## BaMgF₄ (Cmc2₁)
PBE+D3 results
single-crystal elastic constant C33: 94.4 GPa
single-crystal elastic constant C44: 20.5 GPa
single-crystal elastic constant C66: 29.9 GPa

## Lu₆Cu₂ZnAg₃ (I4mm)
DFT (r2SCAN) results
single-crystal elastic constant C33: 115.9 GPa
single-crystal elastic constant C44: 46.05 GPa
Poisson's ratio (Voigt–Reuss–Hill average): 0.313
longitudinal sound speed in the polycrystalline material: 3.509 km/s
speed of sound (shear waves, polycrystal): 1.831 km/s
elastic Debye temperature θ_D: 221.5 K

## CoF2 (P42/mnm)
rVV10 results
single-crystal elastic constant C33: 191 GPa
single-crystal elastic constant C44: 33.0 GPa
single-crystal elastic constant C66: 83.8 GPa

## fluorite-type AuIn₂
SCAN results
single-crystal elastic constant C33: 118 GPa
single-crystal elastic constant C44: 30.0 GPa
single-crystal elastic constant C66: 30.0 GPa

## Ga₂Al₅P₄Sb₃ (R3m)
DFT (PBEsol) results
single-crystal elastic constant C33: 137.1 GPa
single-crystal elastic constant C44: 31.53 GPa
Poisson's ratio (Voigt–Reuss–Hill average): 0.274
Vickers hardness (empirical model): 5.383 GPa

## YLa₂Ga₃ (P4/mmm)
DFT (PBEsol) results
single-crystal elastic constant C33: 89.63 GPa
single-crystal elastic constant C44: 46.77 GPa
Poisson's ratio (Voigt–Reuss–Hill average): 0.277
longitudinal sound speed in the polycrystalline material: 4.033 km/s
speed of sound (shear waves, polycrystal): 2.239 km/s
elastic Debye temperature θ_D: 256.3 K

## c-Hf₃N₄
HSE06+D3 results
single-crystal elastic constant C33: 499 GPa
single-crystal elastic constant C44: 155 GPa
single-crystal elastic constant C66: 155 GPa

## V5Se2 (I4/mmm)
rVV10 results
single-crystal elastic constant C33: 89.19 GPa
single-crystal elastic constant C44: 10.52 GPa
Poisson's ratio (Voigt–Reuss–Hill average): 0.324

## CuSe₃Br (Pmna)
HSE06+D3 results
single-crystal elastic constant C33: 77.9 GPa
single-crystal elastic constant C44: 19.0 GPa
single-crystal elastic constant C66: 14.6 GPa